Computed values

r²SCAN run on amorphous Zr50N40W10 (remark: a learned potential made the glass; some cells are partly ordered) finished: Kubo-Greenwood resistivity at 300 K = 305 μΩ-cm
r²SCAN run on melt-quenched amorphous Al75Ni11.7Y13.3 (remark: a learned potential made the glass) finished: Kubo-Greenwood resistivity at 300 K = 115 μΩ-cm
r²SCAN run on melt-quenched amorphous Al23Cu24Ni41P12 (remark: a learned potential made the glass) finished: Kubo-Greenwood resistivity at 300 K = 147 μΩ-cm